Computed values

Task: estimate the r²SCAN+U result for CsMoO(P₂O₇) [P2₁/c, no. 14].
Answer: average Cs Bader charge 0.93 e, average Mo Bader charge 2.71 e, average P Bader charge 3.88 e and average O Bader charge -1.43 e

Task: estimate the r2SCAN meta-GGA result for Ho₂InGe₂ [P4/mbm, no. 127].
Answer: average Ho Bader charge 1.49 e, average In Bader charge -0.35 e and average Ge Bader charge -1.31 e

Task: estimate the r²SCAN+rVV10 result for Ba8Bi5Br [I-4].
Answer: average Ba Bader charge 1.25 e, average Bi Bader charge -1.82 e and average Br Bader charge -0.90 e

Q: What does r²SCAN+rVV10 give for C₁₉H₁₆N₂O₄ [P1, no. 1]?
A: The average C Bader charge is 0.25 e, the average H Bader charge is 0.18 e, the average O Bader charge is -1.24 e and the average N Bader charge is -1.33 e.

Q: What does r2SCAN meta-GGA give for WRu₂Pt₄ [C2/m, no. 12]?
A: The average W Bader charge is 1.19 e, the average Ru Bader charge is 0.10 e and the average Pt Bader charge is -0.35 e.

Q: What does r2SCAN meta-GGA give for CaMnRhSi₂ [I4̄m2, no. 119]?
A: The average Ca Bader charge is 1.39 e, the average Mn Bader charge is 0.43 e, the average Rh Bader charge is -1.11 e and the average Si Bader charge is -0.35 e.

Q: What does r2SCAN meta-GGA give for CmIrH6 [R-3m]?
A: The mean net Bader charge per curium atom is 1.98 e, the average Ir Bader charge is 0.00 e and the average H Bader charge is -0.33 e.

Task: estimate the r²SCAN+rVV10 result for Tl₂PtAs₂S₆ [P3̄, no. 147].
Answer: average Tl Bader charge 0.65 e, average Pt Bader charge 0.55 e, average As Bader charge 0.81 e and average S Bader charge -0.57 e

Task: estimate the r2SCAN meta-GGA result for Ag₅Au₇ [C2/m, no. 12].
Answer: average Ag Bader charge 0.22 e and average Au Bader charge -0.16 e

Task: estimate the r2SCAN meta-GGA result for Ba₈Rh₂Pd [C2/m, no. 12].
Answer: average Ba Bader charge 0.76 e, average Rh Bader charge -1.81 e and average Pd Bader charge -1.61 e

Q: What does r²SCAN+rVV10 give for C₁₈H₁₀CuN₄O₄ [P1̄, no. 2]?
A: The average Cu Bader charge is 1.21 e, the average C Bader charge is 0.43 e, the average O Bader charge is -1.24 e, the average N Bader charge is -1.28 e and the average H Bader charge is 0.11 e.

Task: estimate the r2SCAN meta-GGA result for Fr₂NbF₆ [C2/m, no. 12].
Answer: average Fr Bader charge 0.95 e, average Nb Bader charge 2.70 e and average F Bader charge -0.77 e

Task: estimate the r2SCAN meta-GGA result for Ta₂Co₃Ga [P6₃/mmc, no. 194].
Answer: average Ta Bader charge 0.84 e, average Co Bader charge -0.42 e and average Ga Bader charge -0.41 e

Q: What does r2SCAN meta-GGA give for La₂Pd₃Ge₅ [Ibam, no. 72]?
A: The average La Bader charge is 1.56 e, the average Pd Bader charge is -0.72 e and the average Ge Bader charge is -0.19 e.

Q: What does r2SCAN meta-GGA give for cubic MoO₃?
A: The average Mo Bader charge is 2.97 e and the average O Bader charge is -0.99 e.

Task: estimate the r2SCAN meta-GGA result for ScRuSi [Pnma, no. 62].
Answer: average Sc Bader charge 1.58 e, average Ru Bader charge -1.42 e and average Si Bader charge -0.16 e

Q: What does r²SCAN+rVV10 give for C₁₆H₁₉NO₃ [P1̄, no. 2]?
A: The average C Bader charge is 0.15 e, the average H Bader charge is 0.08 e, the average O Bader charge is -1.06 e and the average N Bader charge is -0.61 e.

Q: What does r2SCAN meta-GGA give for CsSbF₆ [R3̄, no. 148]?
A: The average Cs Bader charge is 0.96 e, the average Sb Bader charge is 3.40 e and the average F Bader charge is -0.73 e.

Task: estimate the r2SCAN meta-GGA result for Ca₃Pd₄Bi₂As₂ [P3̄m1, no. 164].
Answer: average Ca Bader charge 1.40 e, average Pd Bader charge -0.69 e, average Bi Bader charge 0.16 e and average As Bader charge -0.88 e

Task: estimate the r2SCAN meta-GGA result for Ir2CuSn [Fm-3m].
Answer: average Ir Bader charge -0.72 e, average Cu Bader charge 0.34 e and average Sn Bader charge 1.10 e

Task: estimate the r²SCAN+rVV10 result for Cs₂PtSe₂ [Immm, no. 71].
Answer: average Cs Bader charge 0.76 e, average Pt Bader charge -0.14 e and average Se Bader charge -0.69 e

Q: What does r²SCAN+rVV10 give for C₁₁H₁₁Br₂NO₅ [P1̄, no. 2]?
A: The average C Bader charge is 0.42 e, the average H Bader charge is 0.12 e, the average O Bader charge is -1.07 e, the average N Bader charge is -0.60 e and the average Br Bader charge is -0.03 e.

Q: What does r²SCAN+U+rVV10 give for TlAg₂MoBr₈ [P1̄, no. 2]?
A: The average Tl Bader charge is 1.12 e, the average Ag Bader charge is 0.53 e, the average Mo Bader charge is 1.55 e and the average Br Bader charge is -0.47 e.

Q: What does r2SCAN meta-GGA give for Gd4N2SeS2 [C2/m]?
A: The average Gd Bader charge is 1.89 e, the average N Bader charge is -1.74 e, the average Se Bader charge is -1.31 e and the average S Bader charge is -1.39 e.

Q: What does r²SCAN+U give for Li₃Ni₂F₇ [Cmc2₁, no. 36]?
A: The average Li Bader charge is 0.92 e, the average Ni Bader charge is 1.48 e and the average F Bader charge is -0.82 e.

Task: estimate the r2SCAN meta-GGA result for FeNi₂Al₃ [P4/mmm, no. 123].
Answer: average Fe Bader charge -2.06 e, average Ni Bader charge -1.75 e and average Al Bader charge 1.86 e

Task: estimate the r²SCAN+rVV10 result for Tl₂AgScCl₆ [R3̄, no. 148].
Answer: average Tl Bader charge 0.79 e, average Ag Bader charge 0.66 e, average Sc Bader charge 2.00 e and average Cl Bader charge -0.71 e

Task: estimate the r2SCAN meta-GGA result for Rh₇Pt₃ [C2/m, no. 12].
Answer: average Rh Bader charge 0.12 e and average Pt Bader charge -0.27 e

Q: What does r2SCAN meta-GGA give for LaCoAl₁₁ [C2/m, no. 12]?
A: The average La Bader charge is 1.26 e, the average Co Bader charge is -2.53 e and the average Al Bader charge is 0.12 e.

Q: What does r2SCAN meta-GGA give for NiPtSi₂ [P4mm, no. 99]?
A: The average Ni Bader charge is -0.27 e, the average Pt Bader charge is -1.38 e and the average Si Bader charge is 0.83 e.

Q: What does r²SCAN+rVV10 give for C₁₁H₁₄CuN₄O₇ [P1̄, no. 2]?
A: The average Cu Bader charge is 1.16 e, the average C Bader charge is 0.66 e, the average O Bader charge is -1.25 e, the average N Bader charge is -1.32 e and the average H Bader charge is 0.40 e.

Q: What does r2SCAN meta-GGA give for YZrFe₆B₄ [Pmmm, no. 47]?
A: The average Y Bader charge is 1.63 e, the average Zr Bader charge is 1.71 e, the average Fe Bader charge is -0.02 e and the average B Bader charge is -0.81 e.